Formula; Space group; System; Method; Remark; Result
AgAu2Pb; Cmc2_1, no. 36; biaxially strained by -2.25% in the (100) plane, cell otherwise fixed; r²SCAN; doubtful; density of states within about 0.2 eV of the Fermi level 0.340 states/eV per atom
Sc5Sb; Cmmm, no. 65; at 2 GPa; r²SCAN; -; density of states within about 0.2 eV of the Fermi level 1.478 states/eV per atom
La3NiGa5; P-62m, no. 189; -; r²SCAN; -; density of states within about 0.2 eV of the Fermi level 0.556 states/eV per atom
ZrFeGa; P-62m, no. 189; -; r2SCAN+rVV10; -; density of states within about 0.2 eV of the Fermi level 0.824 states/eV per atom
Sc2N; I41/amd; -; HSE06; -; density of states within about 0.2 eV of the Fermi level 0.739 states/eV per atom
YNiSiN; P4/nmm, no. 129; (100) slab, t_film = 5.4 Å; r²SCAN; doubtful; density of states within about 0.2 eV of the Fermi level 0.487 states/eV per atom
In3AlN3Sb; P3m1, no. 156; constrained to the In3AlN3As lattice; r²SCAN; -; density of states within about 0.2 eV of the Fermi level 0.113 states/eV per atom
TaPd3; P2_1/m, no. 11; (001) slab, t_film = 9.0 Å; LDA; -; density of states within about 0.2 eV of the Fermi level 0.721 states/eV per atom
HfRuCoAl; F-43m, no. 216; -; r2SCAN+SOC; -; density of states within about 0.2 eV of the Fermi level 0.063 states/eV per atom
BaCu4As2; Cmmm; -; optB86b-vdW; -; density of states within about 0.2 eV of the Fermi level 0.384 states/eV per atom
PdIn; Pm-3m; -1% biaxial strain in the (111) plane; LDA; -; "density of states within about 0.2 eV of the Fermi level 0.337 states/eV per atom; mean Fermi velocity 10.27 10⁵ m/s; energy relative to the unstrained cell 2.111 meV/atom; mean in-plane stress, positive in tension -2.438 GPa"
Mn2CoSn; F-43m, no. 216; under biaxial strain of -2% in the (111) plane; MS-PBEl; -; "density of states within about 0.2 eV of the Fermi level 0.734 states/eV per atom; mean Fermi velocity 3.151 10⁵ m/s; energy relative to the unstrained cell 9.852 meV/atom; mean in-plane stress, positive in tension -4.918 GPa"